{"formula": "Sr3CaSb8", "sg": "Cm, #8", "xc": "vdW-DF-cx", "volume of the conventional unit cell [Å³]": 734.8, "number of formula units Z": 2}